Calculated properties

HSE06 + spin-orbit coupling gives p-type transport in BiZnBa2As [P2_1/m] a Seebeck coefficient at 900 K (doping 1e+18 per cm³) of 200 μV/K, a Seebeck coefficient at 900 K (doping 1e+19 per cm³) of 278 μV/K and a Seebeck coefficient at 900 K (doping 1e+20 per cm³) of 135 μV/K.
DFT-HSE06 predicts that p-type transport in hexagonal dysprosium trihydride has a Seebeck coefficient at 900 K (doping 1e+18 per cm³) of 45 μV/K, a Seebeck coefficient at 900 K (doping 1e+19 per cm³) of 164 μV/K and a Seebeck coefficient at 900 K (doping 1e+20 per cm³) of 123 μV/K.
r2SCAN + spin-orbit coupling predicts that p-type transport in Mg4B6O13 [I-43m] (remark: The holes are so heavy that they may hop rather than move in bands, which the calculation assumes) has a Seebeck coefficient at 900 K (doping 1e+18 per cm³) of 893 μV/K, a Seebeck coefficient at 900 K (doping 1e+19 per cm³) of 694 μV/K, a Seebeck coefficient at 900 K (doping 1e+20 per cm³) of 496 μV/K and a Seebeck coefficient at 900 K (doping 1e+21 per cm³) of 297 μV/K.
r2SCAN + spin-orbit coupling predicts that conduction electrons in Ti2HfN4 [Cmcm] (remark: The undoped crystal's own electrons and holes change the coefficient by 10 μV/K or more up to 10²⁰ per cm³ at 300 K, up to 10²⁰ at 600 K and up to 10²¹ at 900 K, and the second set's often at heavier doping and lower temperature too. Those values, of which some even have their sign reversed, hang on the overlap, and on giving electrons and holes the same relaxation time. r2SCAN can close a real gap. HSE06 gives these bands no gap) has a Seebeck coefficient at 900 K (doping 1e+18 per cm³) of 2 μV/K, a Seebeck coefficient at 900 K (doping 1e+19 per cm³) of 2 μV/K, a Seebeck coefficient at 900 K (doping 1e+20 per cm³) of -3 μV/K and a Seebeck coefficient at 900 K (doping 1e+21 per cm³) of -44 μV/K.
HSE06 + spin-orbit coupling gives electrons in Sr3SeS2 [P-3m1] a Seebeck coefficient at 900 K (doping 1e+18 per cm³) of -635 μV/K, a Seebeck coefficient at 900 K (doping 1e+19 per cm³) of -437 μV/K, a Seebeck coefficient at 900 K (doping 1e+20 per cm³) of -244 μV/K and a Seebeck coefficient at 900 K (doping 1e+21 per cm³) of -85 μV/K.
HSE06 + spin-orbit coupling predicts that holes in Na2GeTeO6 [P-31c] (remark: The holes are so heavy that they may hop rather than move in bands, which the calculation assumes) has a Seebeck coefficient at 900 K (doping 1e+18 per cm³) of 952 μV/K, a Seebeck coefficient at 900 K (doping 1e+19 per cm³) of 754 μV/K, a Seebeck coefficient at 900 K (doping 1e+20 per cm³) of 555 μV/K and a Seebeck coefficient at 900 K (doping 1e+21 per cm³) of 356 μV/K.
r2SCAN + spin-orbit coupling gives p-type transport in GeBr2F10 [P2_1/c] (remark: The holes are so heavy that they may hop rather than move in bands, which the calculation assumes) a Seebeck coefficient at 900 K (doping 1e+18 per cm³) of 851 μV/K, a Seebeck coefficient at 900 K (doping 1e+19 per cm³) of 652 μV/K, a Seebeck coefficient at 900 K (doping 1e+20 per cm³) of 454 μV/K and a Seebeck coefficient at 900 K (doping 1e+21 per cm³) of 253 μV/K.
HSE06 + spin-orbit coupling gives p-type transport in Ag5AsSe4 [P1] a Seebeck coefficient at 900 K (doping 1e+18 per cm³) of 679 μV/K, a Seebeck coefficient at 900 K (doping 1e+19 per cm³) of 481 μV/K, a Seebeck coefficient at 900 K (doping 1e+20 per cm³) of 286 μV/K and a Seebeck coefficient at 900 K (doping 1e+21 per cm³) of 113 μV/K.
HSE06 + spin-orbit coupling gives conduction electrons in Cu9SbAs2S12 [I-42m] a Seebeck coefficient at 900 K (doping 1e+18 per cm³) of -64 μV/K, a Seebeck coefficient at 900 K (doping 1e+19 per cm³) of -328 μV/K, a Seebeck coefficient at 900 K (doping 1e+20 per cm³) of -231 μV/K and a Seebeck coefficient at 900 K (doping 1e+21 per cm³) of -92 μV/K.
HSE06 + spin-orbit coupling predicts that electrons in Na3Al(HPO4)(PO4)(OH) [C2/m] has a Seebeck coefficient at 900 K (doping 1e+18 per cm³) of -553 μV/K, a Seebeck coefficient at 900 K (doping 1e+19 per cm³) of -356 μV/K and a Seebeck coefficient at 900 K (doping 1e+20 per cm³) of -171 μV/K.
r2SCAN + spin-orbit coupling gives electrons in CaVF7 [P21/m] (remark: The electrons are so heavy that they may hop rather than move in bands, which the calculation assumes) a Seebeck coefficient at 900 K (doping 1e+18 per cm³) of -876 μV/K, a Seebeck coefficient at 900 K (doping 1e+19 per cm³) of -678 μV/K, a Seebeck coefficient at 900 K (doping 1e+20 per cm³) of -479 μV/K and a Seebeck coefficient at 900 K (doping 1e+21 per cm³) of -279 μV/K.
r2SCAN + spin-orbit coupling gives electrons in InGeSe3 [P-31m] a Seebeck coefficient at 900 K (doping 1e+18 per cm³) of -394 μV/K, a Seebeck coefficient at 900 K (doping 1e+19 per cm³) of -210 μV/K and a Seebeck coefficient at 900 K (doping 1e+20 per cm³) of -92 μV/K.
DFT-HSE06 gives p-type transport in Ir3DyB2 [P6/mmm] a Seebeck coefficient at 900 K (doping 1e+18 per cm³) of -17 μV/K, a Seebeck coefficient at 900 K (doping 1e+19 per cm³) of -17 μV/K, a Seebeck coefficient at 900 K (doping 1e+20 per cm³) of -17 μV/K and a Seebeck coefficient at 900 K (doping 1e+21 per cm³) of -16 μV/K.
r2SCAN + spin-orbit coupling predicts that conduction electrons in SrP3 [C2/m] (remark: The undoped crystal's own electrons and holes change the coefficient by 10 μV/K or more up to 10¹⁹ per cm³ at 300 K, up to 10¹⁹ at 600 K and up to 10²⁰ at 900 K, and the second set's often at heavier doping and lower temperature too. Those values, of which some even have their sign reversed, hang on the gap, and on giving electrons and holes the same relaxation time. r2SCAN can close a real gap. HSE06 gives these bands a gap of 0.31 eV) has a Seebeck coefficient at 900 K (doping 1e+18 per cm³) of 3 μV/K, a Seebeck coefficient at 900 K (doping 1e+19 per cm³) of -28 μV/K and a Seebeck coefficient at 900 K (doping 1e+20 per cm³) of -146 μV/K.
HSE06 + spin-orbit coupling predicts that conduction electrons in spinel ZnY2Se4 has a Seebeck coefficient at 900 K (doping 1e+18 per cm³) of -438 μV/K, a Seebeck coefficient at 900 K (doping 1e+19 per cm³) of -255 μV/K and a Seebeck coefficient at 900 K (doping 1e+20 per cm³) of -100 μV/K.
HSE06 + spin-orbit coupling gives p-type transport in Ag9BS6 [P1] a Seebeck coefficient at 900 K (doping 1e+18 per cm³) of 717 μV/K, a Seebeck coefficient at 900 K (doping 1e+19 per cm³) of 567 μV/K, a Seebeck coefficient at 900 K (doping 1e+20 per cm³) of 370 μV/K and a Seebeck coefficient at 900 K (doping 1e+21 per cm³) of 181 μV/K.
r2SCAN + spin-orbit coupling predicts that conduction electrons in Al3AsTe3 [Cm] (remark: The undoped crystal's own electrons and holes change the coefficient by 10 μV/K or more up to 10¹⁸ per cm³ at 900 K, and the second set's often at heavier doping and lower temperature too. Those values hang on the gap, and on giving electrons and holes the same relaxation time. r2SCAN usually makes a gap too narrow. HSE06 gives these bands a gap of 1.13 eV) has a Seebeck coefficient at 900 K (doping 1e+18 per cm³) of -411 μV/K, a Seebeck coefficient at 900 K (doping 1e+19 per cm³) of -438 μV/K, a Seebeck coefficient at 900 K (doping 1e+20 per cm³) of -254 μV/K and a Seebeck coefficient at 900 K (doping 1e+21 per cm³) of -110 μV/K.
HSE06 + spin-orbit coupling predicts that p-type transport in Cu7BaK3S6 [C2/m] has a Seebeck coefficient at 900 K (doping 1e+18 per cm³) of 633 μV/K, a Seebeck coefficient at 900 K (doping 1e+19 per cm³) of 494 μV/K, a Seebeck coefficient at 900 K (doping 1e+20 per cm³) of 298 μV/K and a Seebeck coefficient at 900 K (doping 1e+21 per cm³) of 116 μV/K.
HSE06 + spin-orbit coupling predicts that conduction electrons in MgBaAs2 [Fmm2] has a Seebeck coefficient at 900 K (doping 1e+18 per cm³) of -47 μV/K, a Seebeck coefficient at 900 K (doping 1e+19 per cm³) of -76 μV/K and a Seebeck coefficient at 900 K (doping 1e+20 per cm³) of -115 μV/K.
HSE06 + spin-orbit coupling gives holes in AgScSe2 [P-3m1] a Seebeck coefficient at 900 K (doping 1e+18 per cm³) of 578 μV/K, a Seebeck coefficient at 900 K (doping 1e+19 per cm³) of 387 μV/K, a Seebeck coefficient at 900 K (doping 1e+20 per cm³) of 237 μV/K and a Seebeck coefficient at 900 K (doping 1e+21 per cm³) of 141 μV/K.
r2SCAN + spin-orbit coupling gives conduction electrons in NbSbO4 [Pnna] a Seebeck coefficient at 900 K (doping 1e+18 per cm³) of -770 μV/K, a Seebeck coefficient at 900 K (doping 1e+19 per cm³) of -572 μV/K, a Seebeck coefficient at 900 K (doping 1e+20 per cm³) of -375 μV/K and a Seebeck coefficient at 900 K (doping 1e+21 per cm³) of -188 μV/K.
r2SCAN + spin-orbit coupling gives conduction electrons in WY3B7 [Cmcm] (remark: The undoped crystal's own electrons and holes change the coefficient by 10 μV/K or more up to 10²¹ per cm³ at 300 K, up to 10²¹ at 600 K and up to 10²¹ at 900 K, and the second set's often at heavier doping and lower temperature too. Those values hang on the overlap, and on giving electrons and holes the same relaxation time. r2SCAN can close a real gap. HSE06 gives these bands no gap) a Seebeck coefficient at 900 K (doping 1e+18 per cm³) of -6 μV/K, a Seebeck coefficient at 900 K (doping 1e+19 per cm³) of -7 μV/K, a Seebeck coefficient at 900 K (doping 1e+20 per cm³) of -10 μV/K and a Seebeck coefficient at 900 K (doping 1e+21 per cm³) of -34 μV/K.
HSE06 + spin-orbit coupling gives conduction electrons in ordered Hf0.5Zr0.5O2 [P-4m2] a Seebeck coefficient at 900 K (doping 1e+18 per cm³) of -722 μV/K, a Seebeck coefficient at 900 K (doping 1e+19 per cm³) of -525 μV/K, a Seebeck coefficient at 900 K (doping 1e+20 per cm³) of -334 μV/K and a Seebeck coefficient at 900 K (doping 1e+21 per cm³) of -180 μV/K.
HSE06 + spin-orbit coupling predicts that p-type transport in Ag3RhP2O8 [C2/m] has a Seebeck coefficient at 900 K (doping 1e+18 per cm³) of 790 μV/K, a Seebeck coefficient at 900 K (doping 1e+19 per cm³) of 592 μV/K, a Seebeck coefficient at 900 K (doping 1e+20 per cm³) of 394 μV/K and a Seebeck coefficient at 900 K (doping 1e+21 per cm³) of 200 μV/K.
r2SCAN + spin-orbit coupling predicts that p-type transport in cubic rubidium telluride (remark: The holes are so heavy that they may hop rather than move in bands, which the calculation assumes) has a Seebeck coefficient at 900 K (doping 1e+18 per cm³) of 810 μV/K, a Seebeck coefficient at 900 K (doping 1e+19 per cm³) of 612 μV/K, a Seebeck coefficient at 900 K (doping 1e+20 per cm³) of 413 μV/K and a Seebeck coefficient at 900 K (doping 1e+21 per cm³) of 212 μV/K.
HSE06 + spin-orbit coupling predicts that conduction electrons in InMg2SbO6 [R3] has a Seebeck coefficient at 900 K (doping 1e+18 per cm³) of -495 μV/K, a Seebeck coefficient at 900 K (doping 1e+19 per cm³) of -299 μV/K and a Seebeck coefficient at 900 K (doping 1e+20 per cm³) of -126 μV/K.
r2SCAN + spin-orbit coupling gives conduction electrons in niobium dioxide [C2/m] (remark: The undoped crystal's own electrons and holes change the coefficient by 10 μV/K or more up to 10²⁰ per cm³ at 300 K, up to 10²¹ at 600 K and up to 10²¹ at 900 K, and the second set's often at heavier doping and lower temperature too. Those values hang on the overlap, and on giving electrons and holes the same relaxation time. r2SCAN can close a real gap. HSE06 gives these bands a gap of 0.33 eV) a Seebeck coefficient at 900 K (doping 1e+18 per cm³) of -45 μV/K, a Seebeck coefficient at 900 K (doping 1e+19 per cm³) of -46 μV/K, a Seebeck coefficient at 900 K (doping 1e+20 per cm³) of -49 μV/K and a Seebeck coefficient at 900 K (doping 1e+21 per cm³) of -71 μV/K.
r2SCAN + spin-orbit coupling predicts that conduction electrons in CuDyOSe [P4/nmm] has a Seebeck coefficient at 900 K (doping 1e+18 per cm³) of -483 μV/K, a Seebeck coefficient at 900 K (doping 1e+19 per cm³) of -290 μV/K and a Seebeck coefficient at 900 K (doping 1e+20 per cm³) of -135 μV/K.
r2SCAN + spin-orbit coupling gives holes in Mg2Ti3O8 [P63mc] (remark: The holes are so heavy that they may hop rather than move in bands, which the calculation assumes) a Seebeck coefficient at 900 K (doping 1e+18 per cm³) of 900 μV/K, a Seebeck coefficient at 900 K (doping 1e+19 per cm³) of 702 μV/K, a Seebeck coefficient at 900 K (doping 1e+20 per cm³) of 503 μV/K and a Seebeck coefficient at 900 K (doping 1e+21 per cm³) of 304 μV/K.
r2SCAN + spin-orbit coupling gives p-type transport in Cd2OSe [I-42d] (remark: The undoped crystal's own electrons and holes change the coefficient by 10 μV/K or more up to 10¹⁸ per cm³ at 300 K, up to 10¹⁹ at 600 K and up to 10²⁰ at 900 K, and the second set's often at heavier doping and lower temperature too. Those values, of which some even have their sign reversed, hang on the gap, and on giving electrons and holes the same relaxation time. r2SCAN usually makes a gap too narrow. HSE06 gives these bands a gap of 0.81 eV) a Seebeck coefficient at 900 K (doping 1e+18 per cm³) of -146 μV/K, a Seebeck coefficient at 900 K (doping 1e+19 per cm³) of -106 μV/K, a Seebeck coefficient at 900 K (doping 1e+20 per cm³) of 282 μV/K and a Seebeck coefficient at 900 K (doping 1e+21 per cm³) of 185 μV/K.
HSE06 + spin-orbit coupling predicts that p-type transport in Li3BP2O8 [P-1] (remark: The holes are so heavy that they may hop rather than move in bands, which the calculation assumes) has a Seebeck coefficient at 900 K (doping 1e+18 per cm³) of 840 μV/K, a Seebeck coefficient at 900 K (doping 1e+19 per cm³) of 642 μV/K, a Seebeck coefficient at 900 K (doping 1e+20 per cm³) of 443 μV/K and a Seebeck coefficient at 900 K (doping 1e+21 per cm³) of 245 μV/K.
HSE06 + spin-orbit coupling predicts that holes in LaYO2Se [P21/m] has a Seebeck coefficient at 900 K (doping 1e+18 per cm³) of 679 μV/K, a Seebeck coefficient at 900 K (doping 1e+19 per cm³) of 481 μV/K, a Seebeck coefficient at 900 K (doping 1e+20 per cm³) of 285 μV/K and a Seebeck coefficient at 900 K (doping 1e+21 per cm³) of 111 μV/K.